Simulation summary

compound	space group	theory	energy relative to wurtzite [meV/atom]
zinc-blende BeS	F-43m	r2SCAN+D3(BJ)	-7.79